Compound	Symmetry	Case	Method	Remark	Result
Pd5Au2Cu	I4/mmm	neutral Cu vacancy, 32-atom cell	HISS	-	density of states within about 0.4 eV of the Fermi level 0.508 states/eV per atom
AlMoNb2	P4/mmm, tetragonal	-	r2SCAN meta-GGA	-	density of states within about 0.4 eV of the Fermi level 0.664 states/eV per atom; energy relative to the Fm-3m order -68.19 meV/atom
HfTaS2Se2	P3m1	neutral Se-on-S antisite (next to 3 Ta), 24-atom cell	optB88-vdW	-	density of states within about 0.4 eV of the Fermi level 0.345 states/eV per atom
Zr3Ti2C4N	Imm2	-	r2SCAN meta-GGA	-	density of states within about 0.4 eV of the Fermi level 0.178 states/eV per atom; energy of mixing from Ti5C4N and Zr5C4N in the Immm structure 78.95 meV/atom
Ni8Ge	I4/mmm, tetragonal	neutral v_Ni (next to 1 Ge and 11 Ni), 27-site supercell	r2SCAN meta-GGA	-	density of states within about 0.4 eV of the Fermi level 1.056 states/eV per atom; net spin moment of the cell 11.74 μB; largest spin moment on one atom 0.650 μB
AlPtHf	P-62c, hexagonal	Au_Pt (9-fold site), sublattice concentration 1/12	r2SCAN meta-GGA	-	density of states within about 0.4 eV of the Fermi level 0.340 states/eV per atom
Sn2PdZr6	P31m, trigonal	neutral Sn_i, 27-site supercell	HISS	-	density of states within about 0.4 eV of the Fermi level 0.549 states/eV per atom
VMo3S3Te5	P1, triclinic	Ta_Mo (site 1 of 3), sublattice concentration 1/6	rVV10	doubtful: it relaxed to a cell whose proportions differ from the given one's by over 8%	density of states within about 0.4 eV of the Fermi level 0.518 states/eV per atom